Formula  Symmetry  Functional  Remark  Result
ZnTiZrN  #63  r2SCAN  -  unit cell volume 223.0 Å³; number of atoms in the cell 16
Al$_4$In$_2$BaSe$_8$  #89  r2SCAN+rVV10  -  unit cell volume (15 atoms) 399.9 Å³; volume per atom 26.66 Å³
Ti$_2$SnHfO$_8$  #3  MACE-MPA-0 (machine-learned potential)  -  unit cell volume 155.6 Å³; number of formula units Z 1
Sn$_2$Pb$_6$Te$_3$SSe$_4$  #8  SevenNet-0 (machine-learned potential)  -  unit cell volume 996.5 Å³; number of formula units Z 2
InGa5P3Sb3  P3m1  r2SCAN-L  -  unit cell volume (Z = 1) 306.1 Å³; volume per atom 25.51 Å³
TaLuSe$_4$  #115  SevenNet-0 (machine-learned potential)  -  unit cell volume 139.8 Å³; number of atoms in the cell 6
Nb$_2$O$_5$  #12  OFR2  doubtful: it relaxed to a cell whose proportions differ from the given one's by over 8%  unit cell volume 238.5 Å³; number of atoms in the cell 14
Fe$_4$PaP$_{12}$  #204  r2SCAN  -  unit cell volume 466.5 Å³; number of atoms in the cell 34; volume per atom 13.72 Å³
Er  P63/mmc  r2SCAN+D3  -  unit cell volume 60.98 Å³; number of atoms in the cell 2
Co3NiPdPtCu4  P4/mmm  r2SCAN  -  unit cell volume 239.2 Å³; number of atoms in the cell 20; volume per atom 11.96 Å³
Ti2CN  R-3m  PBEsol  -  unit cell volume (hexagonal axes) 230.6 Å³; number of atoms in the cell 24; volume per atom 9.608 Å³
KSbTe$_2$  #160  r2SCAN+D4  -  unit cell volume (hexagonal axes) 426.3 Å³; number of atoms in the cell 12; volume per atom 35.52 Å³
Cr$_2$MnO$_8$  #147  r2SCAN+U+rVV10  -  unit cell volume 141.6 Å³; number of formula units Z 1; volume per atom 12.87 Å³
Al$_3$Ti$_4$Zr$_6$Sb$_3$  #189  r2SCAN  -  unit cell volume 318.1 Å³; number of atoms in the cell 16
ZnSiTe$_3$  #12  r2SCAN+rVV10  -  unit cell volume 653.0 Å³; number of atoms in the cell 20
ZnNa$_2$SiO$_4$  #7  r2SCAN+rVV10  -  unit cell volume (16 atoms) 197.1 Å³; volume per atom 12.32 Å³
Cr$_5$B$_4$  #71  r2SCAN  -  unit cell volume 157.3 Å³; number of atoms in the cell 18
AuNiCa$_2$  #51  r2SCAN  -  unit cell volume 190.2 Å³; number of formula units Z 2; volume per atom 23.77 Å³
Ni$_4$GeSi  #62  r2SCAN  -  unit cell volume 274.8 Å³; number of formula units Z 4
Li2SrSiO4  I-42m  SOGGA11  -  unit cell volume (16 atoms) 182.5 Å³
B2 TiNi  Pm-3m  r2SCAN+rVV10  -  unit cell volume 26.45 Å³; number of formula units Z 1
CoMo$_3$  #223  r2SCAN  -  unit cell volume (8 atoms) 115.9 Å³; volume per atom 14.48 Å³
NaCl-type ThS  -  r2SCAN+D4  -  unit cell volume (8 atoms) 185.8 Å³
wurtzite BAs  -  MACE-MPA-0+D3(BJ) (machine-learned potential)  -  unit cell volume (Z = 2) 55.01 Å³